DFT results

Task: estimate the r²SCAN+rVV10 with HSE06 band edges result for the ZrTe2/ML MoTe2 contact (remark: this method failed a lab check: a barrier's change between two contacts, against spectra).
Answer: electron barrier 1.166 eV and hole barrier 0.21 eV

Task: estimate the r²SCAN+U+rVV10 result for monoclinic Fe2InBr8 in Cm.
Answer: energy above hull 91 meV/atom and density 4.24 g/cm³

Task: estimate the hybrid DFT (HSE06) result for tetragonal ScMnC2 in P4/nmm (remark: doubtful).
Answer: formation energy -0.08 eV/atom

Q: What does PET-OMat-S (machine-learned potential) give for hexagonal YNbN2 in P6_3/mmc?
A: The formation energy is -1.49 eV/atom.

Q: What does r²SCAN+rVV10 give for P4/mmm NbIr(101)/Fm-3m LaTe(100)?
A: The work of separation is 2.36 J/m², the shortest distance across is 2.90 Å and the contact potential is 1.45 eV.

Q: What does DFT (r2SCAN) give for monoclinic Ga2AlN2As in Cm (cell parameters taken from Ga2AlN2P) (remark: without LO-TO splitting)?
A: The highest zone-center phonon frequency is 686 cm-1.

Task: estimate the DFT (r2SCAN) result for monoclinic Y8CuZn2 in C2/m.
Answer: plasma frequency 1.78 eV, rms Fermi velocity 2.32 ×10⁵ m/s, resistivity times mean free path 38.3 ×10⁻¹⁶ Ω m², lowest plasma frequency 1.22 eV, highest plasma frequency 2.13 eV and resistivity times mean free path along best axis 27.9 ×10⁻¹⁶ Ω m²

Q: What does r²SCAN shifted to the HSE06 gap give for NaLiOsCl6 in P-31c?
A: The theoretical onset above band gap is 0.05 eV, the onset of direct absorption at 10 per μm is 1.68 eV, the direct absorption at 589 nm is 0.67 per μm and the efficiency of an ideal solar cell 0.5 μm thick by direct absorption is 17.7 %.